Calculated properties

Calculations on CrGeVO6 in P42nm with r²SCAN+U yield a bulk modulus divided by modulus of rigidity of 2.02, a longitudinal wave velocity of 8.58 km s⁻¹, a shear wave velocity of 4.68 km s⁻¹, an average elastic wave velocity v_m of 5.22 km s⁻¹, a Θ_D of 731 K and a minimal lattice thermal conductivity (k_min) of 2.2 W/m·K. Calculations on Nb4WSe10 in R3m with r²SCAN+rVV10 (remark: metallic, and in good metals electrons carry most of the heat) yield a bulk modulus divided by modulus of rigidity of 1.68, a longitudinal wave velocity of 3.51 km s⁻¹, a shear wave velocity of 2.02 km s⁻¹, an average elastic wave velocity v_m of 2.25 km s⁻¹, a Θ_D of 238 K and a minimal lattice thermal conductivity (k_min) of 0.53 W/m·K. In the lab, AgGaSe2 (chalcopyrite, I-42d) shows a Debye temperature of 156 K. Calculations on silver gallium diselenide in No. 115 with r²SCAN+rVV10 yield a bulk modulus divided by modulus of rigidity of 3.63, a longitudinal wave velocity of 3.82 km s⁻¹, a shear wave velocity of 1.72 km s⁻¹, an average elastic wave velocity v_m of 1.93 km s⁻¹, a Θ_D of 199 K and a minimal lattice thermal conductivity (k_min) of 0.48 W/m·K. Calculations on the europium silicide Eu2Si in No. 62 with r2SCAN yield a bulk modulus divided by modulus of rigidity of 2.06, a longitudinal wave velocity of 2.95 km s⁻¹, a shear wave velocity of 1.60 km s⁻¹, an average elastic wave velocity v_m of 1.78 km s⁻¹, a Θ_D of 173 K and a minimal lattice thermal conductivity (k_min) of 0.36 W/m·K. Calculations on the Sc-Cu-Ag compound Sc2CuAg in No. 123 with r2SCAN (remark: metallic, and in good metals electrons carry most of the heat) yield a bulk modulus divided by modulus of rigidity of 2.43, a longitudinal wave velocity of 4.92 km s⁻¹, a shear wave velocity of 2.53 km s⁻¹, an average elastic wave velocity v_m of 2.84 km s⁻¹, a Θ_D of 320 K and a minimal lattice thermal conductivity (k_min) of 0.80 W/m·K. Calculations on La6CN3F2 in C2/m with r2SCAN (remark: metallic, and in good metals electrons carry most of the heat) yield a bulk modulus divided by modulus of rigidity of 1.89, a longitudinal wave velocity of 5.01 km s⁻¹, a shear wave velocity of 2.79 km s⁻¹, an average elastic wave velocity v_m of 3.11 km s⁻¹, a Θ_D of 348 K and a minimal lattice thermal conductivity (k_min) of 0.84 W/m·K. With r2SCAN, we obtain for the Ho-Fe-Ga compound Ho2FeGa8 in No. 123 (remark: metallic, and in good metals electrons carry most of the heat) a bulk modulus divided by modulus of rigidity of 1.53, a longitudinal wave velocity of 4.34 km s⁻¹, a shear wave velocity of 2.57 km s⁻¹, an average elastic wave velocity v_m of 2.84 km s⁻¹, a Θ_D of 325 K and a minimal lattice thermal conductivity (k_min) of 0.78 W/m·K. Calculations on LaMg10Zn2 in Fmmm with r2SCAN (remark: metallic, and in good metals electrons carry most of the heat) yield a bulk modulus divided by modulus of rigidity of 1.34, a longitudinal wave velocity of 5.51 km s⁻¹, a shear wave velocity of 3.37 km s⁻¹, an average elastic wave velocity v_m of 3.72 km s⁻¹, a Θ_D of 394 K and a minimal lattice thermal conductivity (k_min) of 0.86 W/m·K.